DFT results

crystal, symmetry, theory, result
RuZn3, I4/mmm, r2SCAN, "plasma frequency 4.84 eV; Fermi-surface rms average of vF 5.52 ×10⁵ m/s; product of resistivity and mean free path 12.2 ×10⁻¹⁶ Ω m²; ωp,min 4.39 eV; maximum Drude plasma frequency 5.64 eV; electrical resistivity times electron mean free path (ρ·λ) for transport along the best axis 9.01 ×10⁻¹⁶ Ω m²"
Al3NiHf, Pnma, r2SCAN, ρλ along the worst axis 33.3 ×10⁻¹⁶ Ω m²
CsCuZnTe2, I-4m2, r2SCAN, average volume per atom 30.1 Å³ per atom
interface of LaInO3 with SrHfO3 on BaSn0.5Ti0.5O3(001), -, a dielectric-dependent hybrid+SOC, barrier height for holes going from LaInO3 to SrHfO3 0.660 eV; computed bandgap of LaInO3 4.87 eV; computed bandgap of SrHfO3 6.41 eV